Computed values

r2SCAN+rVV10 run on HgZr4S8 (R-3m) finished: volume of the unit cell (hexagonal axes, Z = 3) = 1117 Å³, volume per atom = 28.64 Å³
r2SCAN run on Al₂NbO₅ (P-1) finished: volume of the unit cell (Z = 2) = 157.9 Å³